Computed values

formula & space group & theory & remark & magnetic moment per formula unit [μB] \\
\hline
EuCl5 & Cmmm & r2SCAN+rVV10 & - & 6.0 \\
Mn2CoSn & F-43m & TM & other calculations of this phase find no net moment & 7.53 \\
Rb₂CeNp₂S₆ & C2/m & r2SCAN+rVV10 & - & 8.00 \\
NaMnFeO₄ & P-1 & r2SCAN+U & the magnetic order is undecided & 0.00 \\
KVO3·H2O & P21/m & DFT-r2SCAN & - & 0.00 \\
Sc₃Co₂Ga & P4/mmm & DFT-PBEsol & other calculations of this phase find no net moment & 0.63 \\
TiIBr₂ & Cmcm & r2SCAN+U+rVV10 & the magnetic order is undecided & 1.0 \\
Rb3CuCd2F9 & C2/m & r2SCAN+U & - & 0.00 \\
In₂V₂O₇ & Fd-3m & r2SCAN+U+rVV10 & - & 2.00 \\
HfVO4 & Pmc21 & DFT-PBE & another spin order may be lower & 1.00 \\
Hf₄TaIr₂Cu₃Al₂Sn₃ & C2 & DFT-r2SCAN & - & 0.00 \\
Rb₂GeTeO₆ & P-31c & r2SCAN+rVV10 & - & 0.00 \\
Ba4LaO5 & I4/m & DFT-r2SCAN & - & 0.00 \\
La5AgIn4 & P4/mmm & DFT-r2SCAN & - & 0.24 \\
Tl2ZnFeF7 & Imma & PBE+U & - & 0.00 \\
CoGaTaS₅ & P3m1 & r2SCAN+rVV10 & the magnetic order is undecided & 0.66 \\
La₃AlSe₆ & Cmc2₁ & DFT-r2SCAN & - & 0.00 \\
CaCuAs & P63/mmc & DFT-r2SCAN & - & 0.00 \\
Eu₂ZnSi₃ & P6/mmm & DFT-r2SCAN & - & 0.00 \\
TiV₄C & P4/nmm & DFT-r2SCAN & - & 0.00 \\
BaLa₅Ga₃ & Pnma & DFT-r2SCAN & - & 0.00 \\
Ta₅W₃PdSe & P4/nmm & DFT-PBE & - & 0.00 \\
MnGaAl & P4₂/mmc & DFT-PBEsol & other calculations of this phase find no net moment & 1.25 \\
Ta₄Co₃Ir₃Al₆ & C2 & optB88-vdW & another spin order may be lower & 2.48 \\